Calculated properties

At the r²SCAN level, Co4Zn (No. 87) shows an energy above hull (E_hull) of 63 meV/atom, an energy of cohesion of 4.04 eV/atom, a DOS(EF) of 0.62 per eV per atom, a band-structure Sommerfeld coefficient γ_band of 7.25 mJ/(mol K²) and a theoretical density of 8.89 g/cm3.
At the r²SCAN+rVV10 level, ordered HgTe0.25Se0.75 (No. 31) shows an energy above hull (E_hull) of 27 meV/atom, an energy of cohesion of 1.90 eV/atom, a DOS(EF) of 0.005 per eV per atom, a band-structure Sommerfeld coefficient γ_band of 0.026 mJ/(mol K²), a theoretical density of 7.97 g/cm3 and a formation energy with SOC of -0.217 eV/atom.
At the r²SCAN level, Nb4AgSnC2 (P-6m2) shows an energy above hull (E_hull) of 100 meV/atom, an energy of cohesion of 6.25 eV/atom, a DOS(EF) of 0.54 per eV per atom, a band-structure Sommerfeld coefficient γ_band of 10.24 mJ/(mol K²), a theoretical density of 8.31 g/cm3 and a formation energy with SOC of -0.366 eV/atom.
At the r²SCAN level, AgGaAl2 (No. 15) shows an energy above hull (E_hull) of 73 meV/atom, an energy of cohesion of 3.17 eV/atom, a DOS(EF) of 0.33 per eV per atom, a band-structure Sommerfeld coefficient γ_band of 3.12 mJ/(mol K²) and a theoretical density of 5.79 g/cm3.
According to r²SCAN, YbRuB4 (Pbam) has an energy above hull (E_hull) of 0.0 meV/atom, an energy of cohesion of 6.13 eV/atom, a DOS(EF) of 0.48 per eV per atom, a band-structure Sommerfeld coefficient γ_band of 6.78 mJ/(mol K²), a theoretical density of 8.88 g/cm3 and a formation energy with SOC of -0.637 eV/atom.
At the r²SCAN level, V3Ni12Al (No. 187) shows an energy above hull (E_hull) of 13 meV/atom, an energy of cohesion of 4.86 eV/atom, a DOS(EF) of 0.52 per eV per atom, a band-structure Sommerfeld coefficient γ_band of 19.7 mJ/(mol K²) and a theoretical density of 8.43 g/cm3.
At the r²SCAN level, Fe2Ni (No. 62) shows an energy above hull (E_hull) of 53 meV/atom, an energy of cohesion of 4.69 eV/atom, a DOS(EF) of 0.62 per eV per atom, a band-structure Sommerfeld coefficient γ_band of 4.38 mJ/(mol K²) and a theoretical density of 8.22 g/cm3.
At the r²SCAN level, Zr5O2 (No. 15) shows an energy above hull (E_hull) of 6 meV/atom, an energy of cohesion of 6.59 eV/atom, a DOS(EF) of 0.34 per eV per atom, a band-structure Sommerfeld coefficient γ_band of 5.60 mJ/(mol K²) and a theoretical density of 6.77 g/cm3.
At the r²SCAN level, Ba2Zr2O5 (P4/mmm) shows an energy above hull (E_hull) of 95 meV/atom, an energy of cohesion of 6.53 eV/atom, a DOS(EF) of 0.06 per eV per atom, a band-structure Sommerfeld coefficient γ_band of 1.17 mJ/(mol K²) and a theoretical density of 6.07 g/cm3.
At the r²SCAN+rVV10 level, Y7RuBr12 (No. 148) shows an energy above hull (E_hull) of 13 meV/atom, an energy of cohesion of 4.54 eV/atom, a DOS(EF) of 0.24 per eV per atom, a band-structure Sommerfeld coefficient γ_band of 11.2 mJ/(mol K²) and a theoretical density of 4.59 g/cm3.
At the r²SCAN level, YScAs (No. 129) shows an energy above hull (E_hull) of 28 meV/atom, an energy of cohesion of 4.86 eV/atom, a DOS(EF) of 0.62 per eV per atom, a band-structure Sommerfeld coefficient γ_band of 4.38 mJ/(mol K²) and a theoretical density of 5.19 g/cm3.
According to r²SCAN, KRh4S8 (No. 12) has an energy above hull (E_hull) of 0.0 meV/atom, an energy of cohesion of 4.26 eV/atom, a DOS(EF) of 0.50 per eV per atom, a band-structure Sommerfeld coefficient γ_band of 15.3 mJ/(mol K²) and a theoretical density of 4.96 g/cm3.